Q: What does DFT (r2SCAN) give for monoclinic Ag₂TeO₅ in No. 9?
A: The V/N is 13.6 Å3/atom.

Task: estimate the BLYP result for monoclinic K₂AcSbTe₄ in No. 10.
Answer: formation energy -1.08 eV atom⁻¹

Q: What does hybrid DFT (HSE06) give for the boron interstitial in a-Zr₃₃.₃₃O₆₆.₆₇ (remark: this method failed its lab check; a learned potential made the glass)?
A: The CTL standard deviation across sites, (+3/+1), relative to E_VBM is 0.27 eV.

Task: estimate the r2SCAN with HSE06's shift result for a-Ge₁₂Sb₁₁Te₇₇ (remark: a learned potential made the glass).
Answer: refractive index at 1550 nm 4.865

Task: estimate the PET-OMat-S (machine-learned potential) result for tetragonal La₂PdPtGe₂N₂ in No. 115 (ε_[110] = +1.6%, uniaxial).
Answer: V/N 18.0 Å3/atom

Q: What does hybrid DFT (HSE06) give for the (110) surface of tetragonal NbWMo intermetallic in No. 107 (11.2 Å slab)?
A: The work function Φ is 4.59 eV.

Task: estimate the DFT-PBEsol result for monoclinic Pb₃Zn₂SeSTe₃ in No. 8.
Answer: formation energy -0.34 eV atom⁻¹

Task: estimate the r2SCAN+U and HSE06 result for MgMnB2O5 in P-1.
Answer: electronic dielectric constant 2.89, ionic dielectric constant 5.27, optical refractive index 1.70, birefringence Δn 0.086, electronic zero-frequency reflectivity R(0) 0.067 and electronic polarizability 8.26 Å³ per formula unit

Task: estimate the DFT (r2SCAN) result for the (11-24) surface of Sr2CuAgAs2 in P-6m2 (ending in Sr2CuAgAs2 over Sr2CuAgAs2).
Answer: Δz of surface Sr (positive away from the slab center) -0.08 Å, Δz of surface Cu (positive away from the slab center) -0.48 Å and Δz of surface Ag (positive away from the slab center) -0.09 Å

Q: What does r2SCAN shifted to the HSE06 gap with spin–orbit coupling give for trigonal Tl₂Bi₂SnS₆ (thallium bismuth tin sulfide) in No. 162?
A: The computed onset energy in excess of the band gap Eg is 1.10 eV, the direct absorption edge (α = 10 μm⁻¹) is 2.06 eV, the α_dir(589 nm) is 11 per μm and the photovoltaic efficiency limit of a 0.5 μm film from direct optical transitions is 4.5 %.

Task: estimate the DFT (LDA) result for Ba2SeH2 in P-3m1 (at 2 GPa).
Answer: V/N 24.4 Å3/atom

Q: What does DFT (r2SCAN) give for tetragonal La₅AuGa₂ intermetallic in No. 140?
A: The total DOS at the Fermi energy calculated with SOC is 0.93 per eV per atom.

Q: What does DFT (r2SCAN) give for Ba2SrMgSe2S2 in P2/m (2 + 2 superlattice)?
A: The formation energy is -2.08 eV atom⁻¹.

Task: estimate the DFT (r2SCAN) result for monoclinic Y₄N₂S₃ in No. 12.
Answer: bulk modulus 85 GPa

Q: What does r2SCAN+rVV10 give for orthorhombic Rb₂CoTiS₄ (rubidium cobalt titanium sulfide) in No. 70?
A: The electron effective mass for density of states calculations is 6.5 m₀, the CB effective density of states at 300 K is 4.2e+20 cm^-3, the energy separation to the next conduction band of the same spin is 0.00 eV, the valence-band hole effective mass is 4.4 m₀, the DOS effective mass m*_DOS (holes) is 5.9 m₀ and the Nv at 300 K is 3.6e+20 cm^-3.

Task: estimate the DFT (r2SCAN) result for monoclinic Gd₂W₃O₁₂ (calculated at 300 K).
Answer: 100 × F_cubic/F_harmonic at classical thermal displacements 14, four-phonon percentage of the total scattering rate of heat-carrying phonons 6 and percentage of κ_lat carried by phonon coherences 21

Task: estimate the r2SCAN shifted to the HSE06 gap with spin–orbit coupling result for Li3BiS3 in R-3.
Answer: ordinary refractive index at 589 nm 3.01 and refractive index at 589 nm for light polarized along c 3.03

Q: What does DFT (r2SCAN) give for rhombohedral Ba₂RhPdGa₆ intermetallic in No. 166 (remark: metallic, and in good metals electrons carry most of the heat)?
A: The Pugh's ratio B/G is 1.93, the speed of longitudinal sound waves is 4.30 km s⁻¹, the transverse sound velocity is 2.38 km s⁻¹, the Debye velocity is 2.65 km s⁻¹, the Debye temperature TD is 281 K and the minimum lattice thermal conductivity κ_min is 0.64 W m⁻¹ K⁻¹.

Task: estimate the DFT (r2SCAN) result for monoclinic Y₂Pd₃Ag₂ intermetallic in No. 12.
Answer: average Bader volume of Y 14.4 Å^3, average Bader volume of Pd 20.0 Å^3 and average Bader volume of Ag 21.9 Å^3

Task: estimate the r2SCAN+rVV10 result for rhombohedral CmH₂At in No. 166.
Answer: energy above the convex hull 3 meV per atom, theoretical density 9.84 g/cm³, M_tot 0.00 μB per formula unit and ΔHf (incl. SOC) -0.815 eV atom⁻¹

Task: estimate the DFT (r2SCAN) result for tetragonal CaMgP (calcium magnesium phosphide) in No. 139.
Answer: bulk modulus 60 GPa

Task: estimate the DFT (r2SCAN) result for tetragonal MnPt₁₅Zn₄ intermetallic in No. 123.
Answer: nearest-neighbour Pt–Zn distance 2.74 Å, nearest-neighbour spacing d(Pt–Pt) 2.75 Å and nearest-neighbour Mn–Pt distance 2.76 Å

Q: What does DFT (r2SCAN) give for tetragonal SrIrN (strontium iridium nitride) in No. 131?
A: The bare intraband plasma frequency ħω_p is 5.53 eV, the minimum Drude plasma frequency over polarization directions is 1.25 eV, the first (lowest) plasmon energy is 13.42 eV, the −Re(ε)/Im(ε) at a wavelength of 633 nm is 0.72 and the solar absorptivity of the opaque material is 41 %.

Task: estimate the DFT (r2SCAN) result for cubic Rb₃YF₆ (rubidium yttrium fluoride) in No. 225.
Answer: electric field gradient (EFG) Vzz at yttrium nuclei 0.00 ×10²¹ V/m², electric field gradient (EFG) Vzz at fluorine nuclei -0.99 ×10²¹ V/m² and F quadrupolar asymmetry parameter ηQ 0.00